Computed values

## (100)-oriented tetragonal FeTi2Si2 surface [P4/mbm], film thickness 6.0 Å
PBEsol+DMFT results
largest paramagnetic-state d-shell local moment at long times: 1.173 μB
largest instantaneous d-shell magnetic moment: 2.108 μB
QP mass enhancement: 1.956

## monoclinic Ni2Fe2Co2Pd [Pm]
PBEsol+DMFT results
largest paramagnetic-state d-shell local moment at long times: 2.133 μB
largest instantaneous d-shell magnetic moment: 2.537 μB